Within r2SCAN meta-GGA, Cr4GaS8 [F-43m] is found to have a unit cell volume (Z = 4) of 964.1 Å³ and a volume per atom of 18.54 Å³.
Within PET-OMat-S (machine-learned potential), As2Co2K [I4/mmm] is found to have a conventional cell volume (Z = 2) of 197.0 Å³.
TiCuAl [Immm] was studied in DFT (PBEsol), where its volume of the unit cell (12 atoms) equals 171.7 Å³ and its volume per atom equals 14.31 Å³.
PtSe [R-3m] was studied in rev-vdW-DF2, where its unit cell volume (hexagonal axes) equals 238.6 Å³, its number of formula units Z equals 6 and its volume per atom equals 19.88 Å³.
As2In4NP [R3m] was studied in DFT (PBEsol), where its unit cell volume (hexagonal axes, 24 atoms) equals 577.9 Å³ and its volume per atom equals 24.08 Å³.
orthorhombic CuGeO3 [Pmma] was studied in revPBE (remark: it relaxed far from the starting structure), where its unit-cell volume equals 196.0 Å³ and its number of formula units Z equals 2.
Within r²SCAN+U, CuMg4O5 [P1] is found to have a volume of the unit cell (60 atoms) of 560.4 Å³.
Hf5MnZn5Zr [Imm2] was studied in r2SCAN meta-GGA, where its unit cell volume (24 atoms) equals 418.2 Å³.
Within DFT-LDA, MnPbRhTi [F-43m] is found to have a volume of the unit cell (Z = 4) of 236.1 Å³.
Within r2SCAN meta-GGA, C5HoTa4 [I4/m] is found to have a volume of the conventional unit cell of 235.0 Å³ and a number of formula units Z of 2.
Within DFT (PBEsol), BaBrSe [Immm] is found to have a volume of the unit cell (Z = 4) of 421.8 Å³ and a volume per atom of 35.15 Å³.
S3ScY2 [P-3m1] was studied in DFT (PBEsol), where its cell volume (6 atoms) equals 115.4 Å³.
BeMg3Te5Zn [P21] was studied in r²SCAN+rVV10, where its conventional cell volume (20 atoms) equals 598.4 Å³ and its volume per atom equals 29.92 Å³.
VPt3 [Pm-3m] was studied in r2SCAN meta-GGA, where its cell volume V equals 59.28 Å³ and its number of formula units Z equals 1.
two-layer pseudowollastonite (CaO3Si) was studied in r2SCAN meta-GGA, where its unit cell volume (Z = 12) equals 792.0 Å³.
Ni3O16Sb4Zn3 [P21/c] was studied in r²SCAN+U, where its volume of the conventional unit cell (52 atoms) equals 591.8 Å³.
Within r2SCAN meta-GGA, CMoN2Nb3 [Immm] is found to have a unit-cell volume (14 atoms) of 165.0 Å³.
Ag3FO4S [P-43m] was studied in DFT (PBEsol), where its cell volume (9 atoms) equals 121.6 Å³.
Ba2ZnAl7 [P-4m2] was studied in revTPSS, where its unit-cell volume equals 226.9 Å³, its number of atoms in the cell equals 10 and its volume per atom equals 22.69 Å³.
Within r2SCAN meta-GGA, Al2CoGeTh [I4mm] is found to have a unit cell volume of 181.6 Å³ and a number of atoms in the cell of 10.
AsHf [Fm-3m] was studied in r2SCAN meta-GGA, where its unit cell volume equals 157.4 Å³, its number of formula units Z equals 4 and its volume per atom equals 19.67 Å³.
Within r2SCAN meta-GGA, GdCuAu [Pnma] is found to have a volume of the conventional unit cell of 238.6 Å³ and a number of atoms in the cell of 12.
In3Mg [Pm-3m] was studied in r2SCAN meta-GGA, where its unit cell volume (4 atoms) equals 97.16 Å³.
Within r2SCAN meta-GGA, AuCa2Pd [Fm-3m] is found to have a volume of the unit cell (16 atoms) of 361.1 Å³.
Within HSE06 hybrid DFT, Ba4Cl10Sn [I4/m] is found to have a unit cell volume (30 atoms) of 954.6 Å³.
Within r2SCAN meta-GGA, NiP4 [P21/c] is found to have a volume of the conventional unit cell of 150.8 Å³, a number of formula units Z of 2 and a volume per atom of 15.08 Å³.
Fr4S4V [P42/nmc] was studied in r²SCAN+rVV10, where its cell volume equals 675.0 Å³ and its number of formula units Z equals 2.
H6Na2Pt [P63mc] was studied in r2SCAN meta-GGA, where its volume of the conventional unit cell (18 atoms) equals 192.1 Å³.
Within DFT (PBE), GeNi8Si3 [Pm] is found to have a unit cell volume of 135.6 Å³ and a number of formula units Z of 1.
Fe3SnTi2 [P-3m1] was studied in r2SCAN meta-GGA, where its cell volume V equals 86.76 Å³, its number of atoms in the cell equals 6 and its volume per atom equals 14.46 Å³.
Within DFT (PBE), HfN2Ti [P4/mmm] is found to have a cell volume V (4 atoms) of 43.39 Å³.
Within r2SCAN meta-GGA, GeTe3Tl3 [P-1] is found to have a unit cell volume of 994.8 Å³ and a number of formula units Z of 4.